Computed values

r²SCAN+rVV10 gives Nb₃SeIBr₃Cl₃ (P3m1) a bulk modulus of 28 GPa. r²SCAN predicts that Ca₃CTe (Pm3̄m) has a bulk modulus of 47 GPa. r²SCAN predicts that Zr₁₀CrSb₅ (I422) has a bulk modulus of 115 GPa. r²SCAN+rVV10 predicts that NiAs-type NiTe (P63/mmc) has a bulk modulus of 112 GPa. Experimentally, it has a bulk modulus of 103 GPa. MACE-MPA-0 (machine-learned potential) predicts that BaMn₂Al₂ (I4/mmm) (remark: doubtful: it relaxed to a cell whose proportions differ from the given one's by over 8%) has a bulk modulus of 58 GPa. r²SCAN predicts that YAlGe (Cmcm) has a bulk modulus of 88 GPa. r²SCAN gives Ca(BrO₃)₂ (P3̄) a bulk modulus of 27 GPa. r²SCAN gives Ca2Pd3Ag (R-3m) a bulk modulus of 94 GPa. r²SCAN gives Ca4PtGe3 (Pmm2) a bulk modulus of 52 GPa. r²SCAN predicts that FeRhPd2Pt2 (Pmc21) has a bulk modulus of 222 GPa. r²SCAN gives ε-Cu₁₅Si₄ a bulk modulus of 164 GPa. r²SCAN gives Sr₂ZnGe₂Si (P6₃/mmc) a bulk modulus of 54 GPa. PET-MAD-S 1.6 (machine-learned potential) predicts that ZrGaAl (Pmma) (remark: doubtful: it relaxed to a cell whose proportions differ from the given one's by over 8%) has a bulk modulus of 106 GPa. r²SCAN gives ZnInGa₃ (I4mm) a bulk modulus of 57 GPa. HSE06 predicts that TiCuSi (P6₃/mmc) has a bulk modulus of 158 GPa. r²SCAN predicts that YGe2 (Cmmm) has a bulk modulus of 78 GPa.